Computed values

r2SCAN meta-GGA gives Mg2PuCe6 (space group C2/m) a unit cell volume of 502.6 Å³, a number of formula units Z of 2 and a volume per atom of 27.92 Å³.
r2SCAN meta-GGA gives Ba2Cd(PO4)2 (space group R-3m) a unit cell volume (hexagonal axes, 39 atoms) of 531.2 Å³ and a volume per atom of 13.62 Å³.
PET-OMAD-S+D3(BJ) (machine-learned potential) gives CaTa2O6 (calcium metatantalate) (space group P4_2/mnm) a unit cell volume of 221.4 Å³, a number of formula units Z of 2 and a volume per atom of 12.30 Å³.
r2SCAN meta-GGA predicts that Ag6KSe4 (space group I4/mmm) has a unit cell volume of 513.3 Å³ and a number of atoms in the cell of 22.
HSE06 hybrid DFT gives Ti3NbC4 (space group Cmmm) a unit cell volume (16 atoms) of 164.0 Å³.
SevenNet-0+D3(BJ) (machine-learned potential) predicts that HgPbTe2 (space group R3m) (remark: doubtful: it relaxed to a cell whose proportions differ from the given one's by over 8%) has a unit cell volume (hexagonal axes) of 450.9 Å³, a number of formula units Z of 3 and a volume per atom of 37.58 Å³.
r2SCAN+D3(BJ) gives Sr2SeBr2 (space group C2/m) a unit cell volume of 340.8 Å³ and a number of atoms in the cell of 10.
DFT (PBE) gives α-Sr3(PO4)2 (space group R-3m) a unit cell volume (hexagonal axes, 39 atoms) of 516.4 Å³.
r2SCAN meta-GGA predicts that GaHf4GeB2 (space group Amm2) has a unit cell volume (Z = 2) of 276.1 Å³ and a volume per atom of 17.26 Å³.
r2SCAN meta-GGA predicts that Co3La6Te (space group P2_1/m) has a unit cell volume (20 atoms) of 569.8 Å³.
r2SCAN+U predicts that V3Cs4F10 (space group C2/m) has a unit cell volume of 636.1 Å³ and a number of formula units Z of 2.
r2SCAN meta-GGA gives Sn3Nb12Ti (space group Pmmm) a unit cell volume of 295.5 Å³, a number of atoms in the cell of 16 and a volume per atom of 18.47 Å³.
DFT (PBEsol) predicts that AuCuAl2 (space group P21/m) has a unit cell volume (Z = 2) of 123.8 Å³.
r2SCAN meta-GGA gives Pt2Co3Fe3 (space group Fmmm) (remark: doubtful: it relaxed to a cell whose proportions differ from the given one's by over 8%) a unit cell volume of 406.6 Å³ and a number of atoms in the cell of 32.
HSE06 hybrid DFT gives GePbCSn (space group P-4m2) a unit cell volume (Z = 2) of 183.2 Å³.
PET-OMat-S (machine-learned potential) predicts that CuCs5Sb2 (space group R-3m) has a unit cell volume (hexagonal axes) of 1106 Å³, a number of atoms in the cell of 24 and a volume per atom of 46.07 Å³.
DFT (PBEsol) gives Rb2ZrCl6 (rubidium hexachlorozirconate) (space group R-3) a unit cell volume (hexagonal axes) of 776.6 Å³ and a number of atoms in the cell of 27.
DFT (PBE) predicts that CoPtGeSi (space group Pmn21) has a unit cell volume of 115.5 Å³, a number of atoms in the cell of 8 and a volume per atom of 14.43 Å³.
vdW-DF3-opt2 gives GaSCl (space group Pnnm) a unit cell volume of 280.8 Å³ and a number of formula units Z of 4.
r2SCAN+rVV10 gives GaBa3Se5 (space group C2/m) a unit cell volume (36 atoms) of 1114 Å³.
r2SCAN+D4 gives PBrCl8 (space group Cm) a unit cell volume (Z = 2) of 566.0 Å³ and a volume per atom of 28.30 Å³.
DFT (PBE) gives BiNbLi2O6 (space group R-3) a unit cell volume (hexagonal axes) of 347.4 Å³ and a number of formula units Z of 3.
DFT (PBEsol) gives SnHf2GeO8 (space group Cmm2) a unit cell volume of 277.8 Å³ and a number of formula units Z of 2.
r2SCAN meta-GGA predicts that LiGa2 (space group Imma) has a unit cell volume (Z = 4) of 205.8 Å³.